| formula | symmetry | theory | R(450 nm) [%] | R(550 nm) [%] | R(633 nm) [%] | R(650 nm) [%] |
|---|---|---|---|---|---|---|
| Be3Pd2Rh | P4/mmm, tetragonal | r2SCAN meta-GGA | 53 | 55 | 56 | 56 |
| PtY6Se2S3 | C2/m, monoclinic | r2SCAN meta-GGA | 18 | 42 | 55 | 56 |
| Pd2Cu5Au5 | C2/m | r2SCAN meta-GGA | 55 | 62 | 66 | 67 |
| Ag4RhY5 | P4/mmm, tetragonal | r2SCAN meta-GGA | 36 | 39 | 49 | 53 |
| Nb3TaSe2 | C2/m, monoclinic | r2SCAN meta-GGA | 49 | 51 | 53 | 53 |
| InIr2Y4Ge4 | C2/m, monoclinic | r2SCAN meta-GGA | 49 | 48 | 49 | 49 |
| Ti2CoGa2 | I41/amd | r2SCAN meta-GGA | 54 | 53 | 56 | 56 |
| RuCoFe6 | R-3m, rhombohedral | r2SCAN meta-GGA | 52 | 58 | 61 | 61 |
| NiY6Se3S2 | C2/m, monoclinic | r2SCAN meta-GGA | 23 | 27 | 31 | 33 |
| Ni2Bi3 | R-3c | r2SCAN meta-GGA | 64 | 61 | 63 | 64 |
| In5PdY | P4/mmm, tetragonal | r2SCAN meta-GGA | 60 | 67 | 66 | 65 |
| Rh2CrTi3 | Cmmm, orthorhombic | r2SCAN meta-GGA | 53 | 62 | 65 | 65 |
| La2LiGe4Si2 | Cmmm, orthorhombic | r2SCAN meta-GGA | 51 | 57 | 63 | 63 |
| ScAsS | P4/nmm, tetragonal | r2SCAN meta-GGA | 43 | 50 | 46 | 47 |
| Ir2NbTaSr | I-4m2, tetragonal | r2SCAN meta-GGA | 46 | 41 | 43 | 43 |
| Y5Te6 | C2/m | r2SCAN+rVV10 | 24 | 20 | 12 | 10 |
| Zn11Mg3 | Immm, orthorhombic | r2SCAN meta-GGA | 81 | 78 | 74 | 74 |
| SnGa3Sr | Imm2, orthorhombic | r2SCAN meta-GGA | 63 | 59 | 58 | 58 |
| Pd3Gd | Pm-3m, cubic | r2SCAN meta-GGA | 58 | 48 | 40 | 39 |
| AuLa2As | Cmcm, orthorhombic | r2SCAN+rVV10 | 35 | 35 | 31 | 32 |
| CoFe6V | P4/mmm, tetragonal | r2SCAN meta-GGA | 59 | 58 | 59 | 58 |
| cerium nickel borocarbide (CeNi2B2C) | I4/mmm, tetragonal | r2SCAN meta-GGA | 50 | 57 | 53 | 52 |
| B2 RuSc | Pm-3m, cubic | r2SCAN meta-GGA | 40 | 39 | 28 | 27 |
| Zn4Pt2Pd | I4/mmm, tetragonal | r2SCAN meta-GGA | 49 | 54 | 61 | 63 |
| Sr3Ga3Al2 | Cmcm | r2SCAN meta-GGA | 60 | 55 | 54 | 54 |
| Zr2NiPt | Amm2 | r2SCAN meta-GGA | 50 | 52 | 53 | 53 |
| Pt5CaSb2 | Immm, orthorhombic | r2SCAN meta-GGA | 46 | 55 | 57 | 57 |
| AlIn2Ba | Cmcm, orthorhombic | r2SCAN meta-GGA | 62 | 60 | 59 | 58 |
| Al3PdRh2Zr2Hf | Amm2, orthorhombic | r2SCAN meta-GGA | 52 | 58 | 57 | 57 |
| Mg2Co5SiB2 | P4/mbm | r2SCAN meta-GGA | 44 | 49 | 49 | 49 |
| CoNi3Al4 | P4/mmm | r2SCAN meta-GGA | 42 | 35 | 42 | 44 |
| Ni2SeS | Cmm2 | r2SCAN meta-GGA | 45 | 46 | 55 | 59 |